{"compound": "KTb2CuS4", "space_group": "Cmcm", "method": "HSE06 hybrid DFT", "ε_∞": 5.45, "refractive index": 2.33, "birefringence magnitude": 0.180, "reflectance R (hν < E_g)": 0.160, "electronic dipole polarizability [Å³ per formula unit]": 26.1}